Calculated properties

Q: What does r2SCAN give for Au2Sr3O4 (P42/nmc, #137)?
A: The volume of the unit cell (Z = 8) is 1336 Å³.

Task: estimate the r2SCAN0 result for L12 Rh3Ta.
Answer: volume of the conventional unit cell (Z = 1) 56.40 Å³